DFT results

Au2In5Sn3 (P1) was studied in PET-OMat-S (machine-learned potential), where its cell volume equals 259.6 Å³ and its number of atoms in the cell equals 10. Within PET-OMat-S (machine-learned potential), Al<sub>3</sub>Ga<sub>2</sub>P<sub>5</sub> (#5) is found to have a cell volume (20 atoms) of 417.6 Å³. Within r²SCAN, Th3Cu4P4O2 (I4/mmm) is found to have a cell volume of 418.3 Å³ and a number of atoms in the cell of 26. Within GGA-PBEsol, V3Nb3Ge2Si (P-62m) is found to have a cell volume of 134.2 Å³ and a number of atoms in the cell of 9. Within r²SCAN, GaO<sub>2</sub>Y (#166) is found to have a cell volume (hexagonal axes, Z = 3) of 187.0 Å³. Within r²SCAN, HoK<sub>3</sub>O<sub>3</sub> (#12) is found to have a cell volume (28 atoms) of 593.9 Å³. GeInNaS<sub>4</sub> (#82) was studied in PET-OMAD-S+D3(BJ) (machine-learned potential), where its cell volume equals 344.3 Å³, its number of atoms in the cell equals 14 and its volume per atom equals 24.59 Å³. BeCdS<sub>2</sub> (#122) was studied in HSE, where its cell volume equals 303.7 Å³ and its number of atoms in the cell equals 16. Within r²SCAN, indium monosulfide (InS) (#160) is found to have a cell volume (hexagonal axes) of 297.1 Å³ and a number of atoms in the cell of 12. Zr7Sn2N6 (P-3m1) was studied in r²SCAN, where its cell volume equals 213.9 Å³ and its number of formula units Z equals 1. Within r²SCAN, GaN<sub>5</sub>Sc<sub>4</sub> (#87) is found to have a cell volume of 220.8 Å³ and a number of atoms in the cell of 20. Within rMS-RPBEl, hexagonal barium titanium selenide is found to have a cell volume (Z = 2) of 270.6 Å³. NiV (#141) was studied in GGA-PBEsol, where its cell volume (8 atoms) equals 93.26 Å³ and its volume per atom equals 11.66 Å³. Within r²SCAN, CuGa<sub>2</sub>Zr (#123) is found to have a cell volume (4 atoms) of 63.96 Å³. Bi<sub>3</sub>LaO<sub>12</sub>Pb<sub>2</sub>Sn<sub>2</sub> (#146) was studied in GGA-PBEsol, where its cell volume (hexagonal axes) equals 953.7 Å³ and its number of atoms in the cell equals 60. Within HSE06+D3(BJ), C<sub>12</sub>H<sub>12</sub>S<sub>4</sub> (#14) (remark: doubtful: the cell isn't fully relaxed) is found to have a cell volume (112 atoms) of 1135 Å³ and a volume per atom of 10.13 Å³.